{"compound": "RbK2Yb3S6", "space_group": "C2/m, no. 12", "method": "GGA-PBEsol", "volume [Å³/atom]": 25.0}
{"compound": "Ba4La3F17", "space_group": "P1, no. 1", "system": "F_i defect", "method": "r2SCAN with HSE06 band edges", "zero phonon line (electron capture at charge 0) [eV]": 7.21, "relaxation energy (electron capture at charge 0) [eV]": 2.79, "mean phonon energy (electron capture at charge 0) [meV]": 56, "lower bound on the Huang Rhys factor (electron capture at charge 0)": 50.2, "classical barrier to nonradiative capture (electron capture at charge 0) [eV]": 1.75, "emission peak if radiative (electron capture at charge 0) [eV]": 4.42}
{"compound": "SrAsP2", "space_group": "P-1, no. 2", "method": "HSE", "density [g/cm³]": 3.962, "mean distance to the nearest neighbour [Å]": 2.434, "lattice constant a [Å]": 4.641, "lattice constant b [Å]": 6.824, "lattice constant c [Å]": 7.021, "mean distance from the Sr site to its 10 nearest neighbours [Å]": 3.330}
{"compound": "Ba2CdWO6", "space_group": "I4/m", "system": "at 4 GPa", "method": "SevenNet-l3i5 (machine-learned potential)", "lowest optical phonon at the zone centre (negative if imaginary) [cm⁻¹]": 28.33}
{"compound": "Sr6FeTi3O14", "space_group": "P4mm, no. 99", "method": "r2SCAN+U", "states at the Fermi level per eV per atom of its element (Sr 4d)": 0.002, "states at the Fermi level per eV per atom of its element (Fe 3d)": 0.14, "states at the Fermi level per eV per atom of its element (Ti 3d)": 0.002, "states at the Fermi level per eV per atom of its element (O 2p)": 0.035}
{"compound": "Ba3(AsO4)2", "space_group": "R-3m, no. 166", "system": "V_As defect, in the growth that favours it most", "method": "r2SCAN with HSE06 band edges", "formation energy with Fermi level at valence band top (charge -3) [eV]": 14.54, "formation energy with Fermi level at valence band top (charge -4) [eV]": 19.19, "formation energy with Fermi level at valence band top (charge -5) [eV]": 23.43}
{"compound": "MoO2(100) [P42/mnm] grown on SrMg(110) [Pm-3m]", "method": "r2SCAN+rVV10", "work of separation [J/m²]": 2.16, "shortest distance across [Å]": 2.01, "contact potential [eV]": 3.25}
{"compound": "CoNi2Bi2S2", "space_group": "C2/m, no. 12", "method": "r²SCAN", "electrons per atom (filled shells, Co 3d)": 7.8, "band centre from the Fermi level (filled shells, Co 3d) [eV]": -2.21, "electrons per atom (filled shells, Ni 3d)": 8.8, "band centre from the Fermi level (filled shells, Ni 3d) [eV]": -2.32, "electrons per atom (filled shells, Bi 6s)": 1.9, "band centre from the Fermi level (filled shells, Bi 6s) [eV]": -11.41}
{"compound": "HfZr2InC", "space_group": "P4/mmm, no. 123", "method": "r²SCAN", "field gradient Vzz (Hf) [×10²¹ V/m²]": -58.7, "field gradient's asymmetry (Hf)": 0.00, "quadrupole coupling size (Hf) [MHz]": 4782, "highest NQR line (Hf) [MHz]": 1025, "field gradient Vzz (Zr) [×10²¹ V/m²]": -22.6, "field gradient's asymmetry (Zr)": 0.03}
{"compound": "alpha-HgS", "system": "Li_Hg defect", "method": "r2SCAN+rVV10 with HSE06 band edges", "remark": "further charges may be stable", "zero phonon line (electron capture at charge 0) [eV]": 1.80, "mean phonon energy (electron capture at charge 0) [meV]": 7}
{"compound": "Cr(BF4)2", "space_group": "C2/c, no. 15", "method": "r2SCAN+U", "elastic constant (C44) [GPa]": 13.0, "elastic constant (C55) [GPa]": 20.3, "elastic constant (C66) [GPa]": 3.0, "elastic constant (C15) [GPa]": 11.7, "elastic constant (C25) [GPa]": 0.9, "elastic constant (C35) [GPa]": 15.5}
{"compound": "La4Sc", "space_group": "R-3m, no. 166", "method": "r²SCAN", "lowest optical phonon at the zone centre (negative if imaginary) [cm⁻¹]": 27.00}